{"compound": "Ca2BiNbO6", "space_group": "Cmc21", "method": "r2SCAN meta-GGA", "remark": "signs depend on the cell's orientation", "NLO coefficient d33 [pm/V]": 2.77, "NLO coefficient d32 [pm/V]": -1.39, "NLO coefficient d31 [pm/V]": -1.33}
{"compound": "AlCaAsO", "space_group": "P6₃mc", "method": "r2SCAN meta-GGA", "remark": "signs depend on the cell's orientation", "NLO coefficient d31 [pm/V]": -3.08, "NLO coefficient d33 [pm/V]": -2.42}
{"compound": "Al₃AgAs₂Se₂", "space_group": "P-4m2", "method": "r2SCAN meta-GGA", "remark": "signs depend on the cell's orientation", "NLO coefficient d31 [pm/V]": 13.1}
{"compound": "Cu2SiSe3", "space_group": "Cmc21", "method": "r2SCAN meta-GGA", "remark": "signs depend on the cell's orientation", "NLO coefficient d33 [pm/V]": 64.3, "NLO coefficient d31 [pm/V]": -34.4, "NLO coefficient d32 [pm/V]": -23.1}
{"compound": "SnGeSi₂", "space_group": "I-42d", "method": "r2SCAN meta-GGA", "remark": "signs depend on the cell's orientation", "NLO coefficient d14 [pm/V]": 18.3}
{"compound": "La₃TeO₉B", "space_group": "P6₃", "method": "r2SCAN meta-GGA", "remark": "signs depend on the cell's orientation", "NLO coefficient d31 [pm/V]": 0.34, "NLO coefficient d33 [pm/V]": -0.12}
{"compound": "Zr₃Sr₅F₂₂", "space_group": "P2₁2₁2", "method": "r2SCAN meta-GGA", "remark": "signs depend on the cell's orientation", "NLO coefficient d14 [pm/V]": 0.00}